{"compound": "Ca5Sb2Te2", "space_group": "Cmce", "system": "at 300 K", "method": "r²SCAN+rVV10", "lattice thermal conductivity (a) [W/(m K)]": 1.2, "lattice thermal conductivity (b) [W/(m K)]": 0.95, "lattice thermal conductivity (c) [W/(m K)]": 1.1}
{"compound": "magnesium yttrium telluride (MgY₄Te₅)", "space_group": "I4/m", "method": "DFT (r2SCAN)", "density of states within about 0.2 eV of the Fermi level [states/eV per atom]": 0.560}